According to r²SCAN with HSE06 band edges, Pm on Zn's site in α-Zn2V2O7 (C2/c) (remark: further charges may be stable) has a spectral width of the emission at room temperature (h⁺ capture, initial q = 0) of 0.63 eV.

According to r²SCAN+U+rVV10, RbCrCl3 (C2/c) has a shear modulus of elasticity of 8.2 GPa, a Young's modulus E of 21.7 GPa, a Poisson's ratio σ of 0.32, a density ρ of 3.12 g/cm³, a bulk modulus of elasticity of 19.6 GPa and a universal anisotropy index A^U of 2.9.

At the PBEsol+DMFT level, MnWTi (I4mm) shows a maximum long-time d-shell magnetic moment in the paramagnetic phase of 0.051 μ_B, a maximum instantaneous local moment of a d shell of 1.846 μ_B and a m*/m_band of 1.156.

At the HSE06 + SOC level, SnIn2Te (I-42d) shows a conductivity-to-relaxation-time ratio (undoped, a direction, 300 K) of 0.028 ×10¹⁸ per Ω m s, a conductivity-to-relaxation-time ratio (undoped, a direction, 600 K) of 0.35 ×10¹⁸ per Ω m s, a conductivity-to-relaxation-time ratio (undoped, a direction, 900 K) of 0.98 ×10¹⁸ per Ω m s, a c-axis electrical conductivity per relaxation time σ/τ of the undoped material at room temperature of 0.029 ×10¹⁸ per Ω m s, a c-axis electrical conductivity per relaxation time σ/τ of the undoped material at 600 K of 0.37 ×10¹⁸ per Ω m s and a c-axis electrical conductivity per relaxation time σ/τ of the undoped material at 900 K of 1.0 ×10¹⁸ per Ω m s.

According to r²SCAN+U, Fr2NpI6 (Fm-3m) has a magnitude of m_s(Np) with SOC of 3.02 μ_B.

At the r²SCAN level, Al12HfMg16 (R3m) shows an average Mg Bader charge of 1.37 e, an average Hf Bader charge of 0.41 e and an average Al Bader charge of -1.86 e.

According to PBEsol, In3GaN4 (P3m1) (remark: without LO-TO splitting) has a highest-frequency Γ mode without LO–TO splitting of 649 cm⁻¹.

At the r²SCAN+rVV10 level, CoAl(110) in contact with Sr-terminated SrZrO3(101) (remark: this method failed a lab check: a work of adhesion's change between two substrates) shows a separation work of 1.39 J/m², a W_ad (capped at 2γ_metal) of 1.39 J/m² and a wetting angle of 119 degrees.